Crystal, Symmetry, Theory, Remark, Result
1T-TiS2, P-3m1, vdW-DF-cx, -, magnetic moment 0.00 μB/formula unit
I2LaLuO2, P4mm, r2SCAN+D4, -, net magnetisation per formula unit 0.00 Bohr magnetons
Mn2PSbSe6, R3, r²SCAN, another spin order may be lower, magnetic moment 8.00 μB/formula unit
ZrTiGa2, Pmmm, r²SCAN, -, net magnetic moment 0.00 μB/formula unit